{"formula": "Co₃PtGeSi₃", "sg": "#6", "xc": "GGA-PBE", "volume of the conventional unit cell [Å³]": 104.0, "number of formula units Z": 1}